CdCu2Nd2 [P4/mbm] by r²SCAN -> nearest-neighbour Cu–Cu distance 2.56 Å, shortest Nd–Cu bond length 2.96 Å, shortest Cu–Cd bond length 3.09 Å
RhPd2Te4 [C2/m] by r²SCAN -> C44 22.7 GPa, C55 29.2 GPa, C66 30.1 GPa, C15 -15.5 GPa, C25 2.4 GPa, C35 2.5 GPa
LiTl3Th2Te6 [C2/m] by r2SCAN+rVV10 -> formation energy relative to the convex hull 11 meV per atom, cohesive energy (E_coh) 4.04 eV atom⁻¹, density 7.26 g/cm^3, DFT+SOC formation energy -0.974 eV atom⁻¹
Cu2Bi2SrO4Se2 [I4/mmm] by r2SCAN+rVV10 -> N(EF) including spin-orbit coupling 0.54 per eV per atom
Al2Zn2La [I4/mmm] by r²SCAN -> reflectance dip wavelength 620 nm, dip reflectivity R_dip 55 %
suolunite (Ca2Si2O5(OH)2·H2O) [Fdd2] by r²SCAN -> largest thickness-shear coupling k² 1.3 %, maximum effective transverse piezoelectric stress constant of a clamped thin film 0.18 C/m2, highest figure of merit for piezoelectric energy harvesting 0.51 GPa
Si2N2O [Cmc21], B-F pair (B_Si–F_O) by HSE06 -> pair binding energy for B_Si′ + F_O^{•} -> (B_Si-F_O)^{×} (positive = bound) 2.80 eV
Hf3Ba4O10 [I4/mmm] by PBE0 -> calculated bandgap 5.94 eV
MoHfSi2C4 [P3m1], +2% (0001) biaxial strain by r2SCAN+SOC -> strain energy 12.12 meV per atom, average of the two in-plane principal stresses (tension taken as positive) 7.576 GPa
Nb2Ti3Cr3O16 [P1] by r2SCAN+U -> C45 1.4 GPa, C46 1.6 GPa, C56 1.0 GPa
Mo7W5 [P2/m], neutral C interstitial defect, W-rich environment, 24 atoms per supercell by r2SCAN+D3(BJ)-ATM -> formation energy 1.66 eV
TlK3Rb2F6 [C2/m] by r²SCAN -> average electron effective mass 1.10 mₑ